Computed values

Calculations on Sn$_2$V$_6$YGe$_4$ (space group P6/mmm) with DFT (r2SCAN) yield an yttrium electric field gradient (V$_{zz}$) of -2.77 ×10²¹ V/m², a (V$_{xx}$ − V$_{yy}$)/V$_{zz}$ at the Y site of 0.00, a vanadium electric field gradient (V$_{zz}$) of 5.22 ×10²¹ V/m², a (V$_{xx}$ − V$_{yy}$)/V$_{zz}$ at the V site of 0.81, an unsigned quadrupole coupling constant (QCC) of V of 6.56 MHz and a highest-frequency V NQR line of 1.31 MHz. With r2SCAN+rVV10, we obtain for chalcopyrite SnCdSb$_2$ a crystal elongation from the Wulff construction of 1.01, an equilibrium crystal shape (ECS) flatness of 1, a largest {hkl} Wulff area fraction of 30 %, an area-averaged γ of the equilibrium crystal shape (ECS) of 0.58 J m-2, an energy of formation for a particle 5 nanometres in size of 0.099 eV/atom and a sphericity (Wulff construction) of 0.97. Calculations on α-Al$_3$Y with DFT (r2SCAN) yield a r2SCAN resistivity of a square wire of width 8 nm at 300 K, including any spin-orbit correction of 15.8 uOhm cm, a r2SCAN Drude scattering time τ of electrons at 300 K, including any SOC correction of 16.1 fs, a ρ$_{ph}$(77 K) from Ziman's formula (r2SCAN, with any SOC correction) of 1.70 uOhm cm, a ħω_p (r2SCAN, incl. any SOC correction) of 4.45 eV, a d ln ρ$_e$-ph/dT at T = 300 K (r2SCAN, SOC-corrected where applicable) of 0.392 % per K and a r2SCAN electrical resistivity anisotropy ratio (max/min, including any SOC correction) of 2.48. With DFT (PBEsol), we obtain for MnO (space group P6$_3$mc) (remark: not the ground state) a lowest Γ-point phonon frequency excluding acoustic modes (imaginary reported as negative) of 56.32 cm^-1. Calculations on Cu$_2$BaP$_2$S$_6$ (space group P-1) with r2SCAN shifted to the HSE06 gap yield a n$_∞$ of 2.35, a high-frequency relative permittivity of 5.51, an optical constant n at 589 nm of 2.48, a long-wavelength refractive-index anisotropy of 0.243, a refractive-index anisotropy at 589 nm of 0.285 and a V-number of 13. With DFT (r2SCAN), we obtain for Ba2Cu3Ge5 (space group Ibam) an average net Bader charge per Ba atom of 1.22 e, an average net Bader charge per Cu atom of -0.17 e and an average net Bader charge per Ge atom of -0.39 e. Calculations on BaCaAuSi3 (space group Fmmm) with DFT (r2SCAN) yield a CIE L* of 71, an a* coordinate in CIELAB color space of -4, a b* of 0.00 and a CIELAB chroma of 4. With r2SCAN with spin–orbit coupling, we obtain for IrFe$_2$Mn (space group I4/mmm) a magnetic anisotropy energy density of 14.1 MJ/m³, a magnetic anisotropy energy (MAE) of 1.5 meV per magnetic atom, an anisotropy field B$_a$ of 65 T, a magnetic hardness parameter κ of 7.74, a theoretical maximum energy product of 59 kJ/m³ and a spin magnetisation of 0.54 T.